| formula | space group | method | result |
|---|---|---|---|
| Tl2ZnMnF6 | Fm-3m, no. 225 | r2SCAN+U | field gradient Vzz (Tl) 0.00 ×10²¹ V/m²; field gradient Vzz (Zn) 0.005 ×10²¹ V/m²; field gradient's asymmetry (Zn) 0.00; quadrupole coupling size (Zn) 0.015 MHz; highest NQR line (Zn) 0.004 MHz; field gradient Vzz (Mn) 0.011 ×10²¹ V/m² |
| Rh2BiSb | P-6m2, no. 187 | r2SCAN | field gradient Vzz (Rh) -3.77 ×10²¹ V/m²; field gradient's asymmetry (Rh) 0.00; field gradient Vzz (Bi) 24.3 ×10²¹ V/m²; field gradient's asymmetry (Bi) 0.00; quadrupole coupling size (Bi) 248 MHz; highest NQR line (Bi) 41.3 MHz |
| Pb2BiVO6 | Pnma, no. 62 | r2SCAN | field gradient Vzz (Bi) -33.1 ×10²¹ V/m²; field gradient's asymmetry (Bi) 0.77; quadrupole coupling size (Bi) 338 MHz; highest NQR line (Bi) 53.5 MHz; field gradient Vzz (V) -3.34 ×10²¹ V/m²; field gradient's asymmetry (V) 0.45 |
| La2TiPd3Ge4 | P-4m2, no. 115 | r2SCAN | field gradient Vzz (La) 3.84 ×10²¹ V/m²; field gradient's asymmetry (La) 0.68; quadrupole coupling size (La) 19.1 MHz; highest NQR line (La) 3.89 MHz; field gradient Vzz (Ti) 0.21 ×10²¹ V/m²; field gradient's asymmetry (Ti) 0.00 |
| La5MgSn3 | P63/mcm, no. 193 | r2SCAN | field gradient Vzz (Mg) -0.75 ×10²¹ V/m²; field gradient's asymmetry (Mg) 0.00; quadrupole coupling size (Mg) 3.63 MHz; highest NQR line (Mg) 1.09 MHz; field gradient Vzz (Sn) -6.49 ×10²¹ V/m²; field gradient's asymmetry (Sn) 0.42 |
| MgRh3Si7 | R-3c, no. 167 | r2SCAN | field gradient Vzz (Mg) 0.49 ×10²¹ V/m²; field gradient's asymmetry (Mg) 0.00; quadrupole coupling size (Mg) 2.36 MHz; highest NQR line (Mg) 0.709 MHz; field gradient Vzz (Rh) -1.74 ×10²¹ V/m²; field gradient's asymmetry (Rh) 0.14 |
| C2H6ClNO4S2 | P21/c, no. 14 | r2SCAN+rVV10 | field gradient Vzz (N) -13.9 ×10²¹ V/m²; field gradient's asymmetry (N) 0.44; quadrupole coupling size (N) 6.86 MHz; highest NQR line (N) 5.90 MHz; field gradient Vzz (Cl) 55.1 ×10²¹ V/m²; field gradient's asymmetry (Cl) 0.06 |
| Ni12CuSb3 | P4/mmm | r2SCAN | field gradient Vzz (Cu) 1.66 ×10²¹ V/m²; field gradient's asymmetry (Cu) 0.00; quadrupole coupling size (Cu) 8.85 MHz; highest NQR line (Cu) 4.43 MHz |
| SrScIn2 | Pmma | r2SCAN | field gradient Vzz (Sr) -2.55 ×10²¹ V/m²; field gradient's asymmetry (Sr) 0.51; quadrupole coupling size (Sr) 18.8 MHz; highest NQR line (Sr) 3.06 MHz; field gradient Vzz (Sc) 2.61 ×10²¹ V/m²; field gradient's asymmetry (Sc) 0.02 |
| C12H14Cl2N2Sn | P21/c, no. 14 | r2SCAN+rVV10 | field gradient Vzz (Cl) 10.0 ×10²¹ V/m²; field gradient's asymmetry (Cl) 0.24; quadrupole coupling size (Cl) 19.8 MHz; highest NQR line (Cl) 9.99 MHz |
| Cs2TlVSe4 | I-42m | r2SCAN+rVV10 | field gradient Vzz (Cs) -11.3 ×10²¹ V/m²; field gradient's asymmetry (Cs) 0.67; quadrupole coupling size (Cs) 0.939 MHz; highest NQR line (Cs) 0.192 MHz; field gradient Vzz (Tl) -13.6 ×10²¹ V/m²; field gradient's asymmetry (Tl) 0.00 |
| Cs3LiMg2Cl8 | P-3m1, no. 164 | r2SCAN+rVV10 | field gradient Vzz (Li) -0.02 ×10²¹ V/m²; field gradient's asymmetry (Li) 0.00; quadrupole coupling size (Li) 0.020 MHz; highest NQR line (Li) 0.010 MHz; field gradient Vzz (Mg) -1.12 ×10²¹ V/m²; field gradient's asymmetry (Mg) 0.00 |